Simulation summary

r2SCAN gives AcRuO3 [Pnma] a unit-cell volume of 261.6 Å³ and a number of formula units Z of 4.
r2SCAN+U predicts that NaMgVO4 [Pnma] has a cell volume of 329.8 Å³ and a number of atoms in the cell of 28.
r2SCAN predicts that KSn2As2 [P6_3/mmc] has a cell volume (Z = 2) of 285.8 Å³.
r2SCAN predicts that HfMnZn2 [P2_1/m] has a cell volume (48 atoms) of 751.7 Å³.
PET-MAD-S 1.6 (machine-learned potential) predicts that TiMoN2 [P-3m1] has a volume of the conventional unit cell (4 atoms) of 39.58 Å³.
r2SCAN predicts that ZnGa [P4/mmm] has a volume of the conventional unit cell (Z = 1) of 31.72 Å³.
HSE06 predicts that LaAlIn2O6 [R-3] has a unit cell volume (hexagonal axes) of 415.0 Å³ and a number of atoms in the cell of 30.
r2SCAN gives SrNbAsO6 [P312] a volume of the conventional unit cell (9 atoms) of 121.8 Å³.
r2SCAN predicts that HfZrSi2O8 [I-4m2] has a conventional cell volume (24 atoms) of 260.6 Å³.
r2SCAN+U gives LiFeTi2O6 [R3] a conventional cell volume (hexagonal axes, Z = 3) of 301.8 Å³.
PBEsol gives Sr2CaCd2 [I4/mmm] a conventional cell volume of 334.4 Å³ and a number of formula units Z of 2.
HSE06 predicts that HfCuGa5 [P4/mmm] has a conventional cell volume of 118.2 Å³, a number of atoms in the cell of 7 and a volume per atom of 16.89 Å³.